Within HSE, LiTl2IrCl6 (#164) is found to have a calculated direct band gap of 3.38 eV, a calculated Eg (with SOC) of 3.03 eV and a calculated SOC-corrected minimum direct gap of 3.16 eV.
P2O3 (diphosphorus trioxide) (#4) was studied in r2SCAN+rVV10, where its formation energy relative to the convex hull equals 165 meV atom⁻¹, its cohesive energy equals 4.78 eV/atom and its theoretical density equals 2.61 g/cm3. In the lab, P2O3 (monoclinic, P21/m) shows a density of 2.135 g/cm³. In the lab, P4O6 (P21/m) shows a cohesive energy of 4393.7 kJ/mol (298 K).